- CsPaS3 [Cmcm]: r2SCAN+rVV10 volumetric mass density 5.10 g/cm3, energy relative to the most stable decomposition products 29 meV atom⁻¹, E_coh per atom 5.19 eV atom⁻¹
- NbTa [Pm-3m]: PET-OMat-S (machine-learned potential) VRH shear modulus G 18.18 GPa, Hill Young's modulus E_H 52.74 GPa, stiffness matrix element C11 225.3 GPa, stiffness matrix element C12 152.9 GPa, stiffness matrix element C44 11.02 GPa, VRH Poisson's ratio 0.450